DFT results

When FeGeAs2 (I-42d) is calculated with r2SCAN, the unit cell volume is 354.6 Å³ and the number of formula units Z is 4.
When Li4SrTe2Br2 (P4/mmm) is calculated with r2SCAN, the volume of the unit cell (9 atoms) is 267.2 Å³.
When RbScC2O6 (R-3) is calculated with HSE06, the unit cell volume (hexagonal axes, Z = 3) is 416.6 Å³.
When Nb3Si (I-4) is calculated with r2SCAN, the unit-cell volume is 545.3 Å³, the number of formula units Z is 8 and the volume per atom is 17.04 Å³.
We ran HISS on Rb2HgF6 (Fm-3m) and found that its unit cell volume (36 atoms) is 677.8 Å³.
When Cd2Zn2S3Te (P3m1) is calculated with Stillinger-Weber (force field), the cell volume V is 192.3 Å³ and the number of formula units Z is 1.
When SrNiCu2 (R3m) is calculated with PET-OMat-S (machine-learned potential), the unit cell volume (hexagonal axes, 12 atoms) is 233.3 Å³ and the volume per atom is 19.45 Å³.
We ran HISS on fluorite-type LuH2 (Fm-3m) and found that its unit-cell volume is 126.0 Å³, its number of formula units Z is 4 and its volume per atom is 10.50 Å³.
When SrSnTi2O6 (Amm2) is calculated with r2SCAN, the unit-cell volume (Z = 2) is 247.1 Å³.
We ran r2SCAN on BaPd2Bi (Pnma) and found that its volume of the conventional unit cell (Z = 4) is 409.8 Å³.
We ran PBE on Ba2SrTiMoO8 (R3m) and found that its conventional cell volume (hexagonal axes, Z = 3) is 673.4 Å³.
We ran r2SCAN+U on LiWO3 (Cc) and found that its unit-cell volume is 206.4 Å³, its number of atoms in the cell is 20 and its volume per atom is 10.32 Å³.
We ran HSE06 on cubic BaSnO3 (Pm-3m) and found that its unit cell volume is 70.00 Å³, its number of atoms in the cell is 5 and its volume per atom is 14.00 Å³.
When BaAlZn2Ga2 (P-3m1) is calculated with PBEsol+D3(BJ), the volume of the unit cell is 119.8 Å³, the number of formula units Z is 1 and the volume per atom is 19.97 Å³.
We ran MACE-MPA-0 (machine-learned potential) on NbAu2 (P6/mmm) and found that its unit cell volume is 52.50 Å³, its number of formula units Z is 1 and its volume per atom is 17.50 Å³.
We ran rev-vdW-DF2 on Pb2Cd2SSe3 (Pm) and found that its unit cell volume (8 atoms) is 208.6 Å³.
We ran PET-OMat-S (machine-learned potential) on CdZr3C2 (P6_3/mmc) and found that its cell volume V (12 atoms) is 200.5 Å³.
We ran AM05 on CuCrO2 (R-3m) and found that its unit cell volume (hexagonal axes) is 125.8 Å³ and its number of formula units Z is 3.
When Ba2Ga2Ge (C2/m) is calculated with r2SCAN, the conventional cell volume (Z = 4) is 619.2 Å³.
When Pb2IrO4 (Pbam) is calculated with r2SCAN, the volume of the conventional unit cell (28 atoms) is 462.8 Å³.
When NaGaSbH (P3m1) is calculated with r2SCAN, the cell volume V is 86.24 Å³, the number of atoms in the cell is 4 and the volume per atom is 21.56 Å³.
We ran r2SCAN on Ga4Al3P4As3 (Imm2) and found that its volume of the conventional unit cell (28 atoms) is 599.3 Å³.
When iodine monochloride (ICl) (P2_1/c) is calculated with RPBE (remark: it relaxed far from the starting structure), the unit-cell volume (Z = 8) is 982.4 Å³.
We ran r2SCAN+D4 on Bi2Sb4O8Te (P-1) and found that its unit cell volume is 302.7 Å³ and its number of atoms in the cell is 15.